1. orthorhombic Fe3Rh2Pt3 (Immm, orthorhombic): DFT (r2SCAN) saturation magnetization 1.27 T, spin polarization at EF -38 %
2. ordered Hf0.5Zr0.5O2 (Pc, monoclinic), Ta-on-Hf substitution, ordered arrangement of the alloy atoms: hybrid DFT (HSE06) (remark: some electrons of Ta_Hf(-3) may be the host's own; some electrons of Ta_Hf(-4) may be the host's own) (−3/−4) level relative to the valence band maximum 5.43 eV, (−3/−4) level's depth below the conduction band minimum 0.15 eV
3. tetragonal BaPt2P (I41/amd, tetragonal), +1.5% isotropic strain within the (110) plane: MGGAC near-Fermi-level density of states (DOS, window half-width ≈ 0.2 eV) 0.259 states/eV per atom
4. orthorhombic Ga3Sn (Cmcm, orthorhombic): DFT (r2SCAN) cell volume per atom 20.5 A^3/atom
5. cubic ZnBe3Te4 (P-43m, cubic), Te-on-Zn antisite defect: r2SCAN with HSE06 band edges zero-phonon line energy E_ZPL for capture of a hole by the defect with charge -1 1.73 eV, relaxation energy for hole capture in charge state -1 0.78 eV, avg. phonon energy (h⁺ capture at q = -1) 16 meV, lower bound to the Huang-Rhys S factor for hole capture at a centre in charge state -1 47.8, classical barrier height Eb for nonradiative h⁺ capture at q = -1 0.29 eV, Eem (radiative h⁺ capture, initial charge -1) 0.95 eV
6. Ruddlesden-Popper Ba2ZrO4 (I4/mmm, tetragonal), +2% uniaxial strain parallel to [100]: DFT (PBEsol) minimum optical phonon frequency ω_min at the Γ point (imaginary modes negative) 61.55 cm⁻¹
7. rhombohedral Hf3Zr3TiN8 (R-3m, rhombohedral): DFT (r2SCAN) absorption cross section per unit volume of a small sphere in water from 400 to 700 nm 32 μm²/μm³, absorption cross section per unit volume of a small sphere in water from 700 to 1350 nm 7.7 μm²/μm³
8. chalcopyrite CuGaS2, Cu-on-Ga antisite defect: r2SCAN with HSE06 band edges number of unpaired electrons in the 0 charge state 2, number of unpaired electrons in the -1 charge state 1, number of unpaired electrons in the -2 charge state 0.00
9. ThH2Se (Pmmn): DFT (r2SCAN) magnitude of e²qQ/h at the H site 0.036 MHz, maximum hydrogen nuclear quadrupole resonance (NQR) frequency 0.028 MHz, electric field gradient Vzz at Se 4.01 ×10²¹ V/m², Se-site field-gradient asymmetry parameter 0.04
10. HfPtS2 (R-3m): DFT (r2SCAN) minimum optical phonon frequency ω_min at the Γ point (imaginary modes negative) 55.58 cm⁻¹
11. FeAs4 (C2/m): DFT (r2SCAN) elastic constant C46 -7.1 GPa
12. Y5C3P (Pbam): DFT (r2SCAN) magnetization M 0.00 μ_B/atom
13. 1L SnS2/TaN (110) interface: r2SCAN+rVV10 with HSE06 band edges (remark: the sheet didn't stay whole; this method failed a lab check: a barrier's change between two contacts, against spectra) electron barrier height 0.026 eV, hole barrier height 2.437 eV
14. C14H15O22S4Sc3 (P-1): r2SCAN+rVV10 occupation n_3d per Sc atom 1.1, normalized first moment of the occupied Sc 3d projected density of states about the VBM -3.35 eV, occupation n_1s per H atom 0.5, normalized first moment of the occupied H 1s projected density of states about the VBM -5.70 eV, occupation n_2p per C atom 2.7, normalized first moment of the occupied C 2p projected density of states about the VBM -4.44 eV
15. HfTaC2 (R-3m): DFT (r2SCAN) ωp 6.43 eV, square root of the mean-square Fermi velocity 8.30 ×10⁵ m/s, bulk resistivity × electron mean free path 10.2 ×10⁻¹⁶ Ω m², minimum unscreened plasma frequency 6.31 eV, plasma frequency along the direction where it is highest 6.66 eV, electrical resistivity times electron mean free path (ρ·λ) for transport along the best axis 9.50 ×10⁻¹⁶ Ω m²
16. monoclinic Nb4CN3 (Pm, monoclinic): r2SCAN+SOC near-Fermi-level density of states (DOS, window half-width ≈ 0.2 eV) 0.409 states/eV per atom
17. monoclinic Ba4ScU3O12 (C2/m, monoclinic): r2SCAN+U cell volume per atom 16.4 A^3/atom
18. orthorhombic VCoNiRh (Pmmm, orthorhombic): DFT (r2SCAN) elastic constant C44 172 GPa, elastic constant C55 180 GPa, elastic constant C66 147 GPa
19. orthorhombic Rh4SnSb (Cmcm, orthorhombic): DFT (r2SCAN) electronic DOS at the Fermi energy 0.70 per eV per atom
20. beta-CuI (P-3m1, trigonal), hole-type charge carriers: HSE06 + spin-orbit coupling maximum S²σ/τ at 300 K 3.6 ×10¹⁰ W/(m K² s), maximum S²σ/τ at 600 K 12 ×10¹⁰ W/(m K² s), maximum S²σ/τ at 900 K 24 ×10¹⁰ W/(m K² s)
21. orthorhombic Ta3Cu (Cmmm, orthorhombic): DFT (r2SCAN) occupation n_5d per Ta atom 4.1, Ta 5d-band center vs. EF (occupied states) -1.94 eV, occupation n_3d per Cu atom 9.6, Cu 3d-band center vs. EF (occupied states) -3.51 eV
22. tetragonal Hf2WFe5B2 (P4/mbm, tetragonal): DFT (r2SCAN) ωp 1.14 eV, square root of the mean-square Fermi velocity 2.61 ×10⁵ m/s, bulk resistivity × electron mean free path 104 ×10⁻¹⁶ Ω m², minimum unscreened plasma frequency 1.08 eV, plasma frequency along the direction where it is highest 1.17 eV, electrical resistivity times electron mean free path (ρ·λ) for transport along the best axis 101 ×10⁻¹⁶ Ω m²
23. Y3Au3Sb4 (I-43d), at 300 K: DFT (r2SCAN) 50% quantile of the κL-weighted phonon frequency distribution 26 cm⁻¹, 90% quantile of the κL-weighted phonon frequency distribution 65 cm⁻¹
24. 15R-SiC, n-type conduction: HSE06 + spin-orbit coupling absolute Seebeck coefficient S(T = 600 K) at doping level N = 1e+18 cm⁻³ -558 μV K⁻¹, absolute Seebeck coefficient S(T = 600 K) at doping level N = 1e+19 cm⁻³ -361 μV K⁻¹, absolute Seebeck coefficient S(T = 600 K) at doping level N = 1e+21 cm⁻³ -50 μV K⁻¹
25. cubic ScMgPtCu (F-43m, cubic): DFT (r2SCAN) interband part of Im ε(ω) at a photon energy of 0.5 eV 68, interband part of Im ε(ω) at a photon energy of 0.75 eV 54, interband part of Im ε(ω) at a photon energy of 1 eV 23, interband part of Im ε(ω) at a photon energy of 1.25 eV 11, interband part of Im ε(ω) at a photon energy of 1.5 eV 7.3, interband part of Im ε(ω) at a photon energy of 2 eV 4.8
26. tetragonal Li2AlBTe4 (I-4, tetragonal): B3LYP calculated band gap 3.15 eV
27. hexagonal Hf3RuAl3Si2 (P-62m, hexagonal): DFT (r2SCAN) ωp 2.99 eV, square root of the mean-square Fermi velocity 3.20 ×10⁵ m/s, bulk resistivity × electron mean free path 21.3 ×10⁻¹⁶ Ω m², minimum unscreened plasma frequency 2.94 eV, plasma frequency along the direction where it is highest 3.01 eV, electrical resistivity times electron mean free path (ρ·λ) for transport along the best axis 17.2 ×10⁻¹⁶ Ω m²
28. tetragonal NdFe4Al8 (I4/mmm, tetragonal), (110) face, outermost layer half a plane of Al, subsurface 2 Al and 2 Fe: DFT (r2SCAN) workfunction 4.21 eV
29. tetragonal Li2PbGeS4 (I-42m, tetragonal), -1.2% uniaxial strain parallel to [001]: PBEsol+SOC calculated smallest valence-to-conduction band gap at the same k-point 1.588 eV
30. monoclinic AuInP2 (C2/m, monoclinic): DFT (r2SCAN) (remark: metallic, and in good metals electrons carry most of the heat) B/G ratio 1.76, longitudinal elastic wave velocity (vl) 3.91 km/s, transverse elastic wave velocity vt 2.22 km/s, average elastic wave velocity vm 2.47 km/s, characteristic Debye temperature Θ 268 K, minimum lattice thermal conductivity 0.62 W/m-K
31. orthorhombic HfSc2Mn3Ge3 (Amm2, orthorhombic): DFT (PBEsol) cell volume per atom 15.6 A^3/atom
32. CsCdIrBr6 (P312): r2SCAN+rVV10 occupation n_5p per Cs atom 6.0, normalized first moment of the occupied Cs 5p projected density of states about the VBM -7.72 eV, occupation n_4d per Cd atom 10, normalized first moment of the occupied Cd 4d projected density of states about the VBM -7.75 eV, occupation n_5d per Ir atom 7.6, normalized first moment of the occupied Ir 5d projected density of states about the VBM -2.00 eV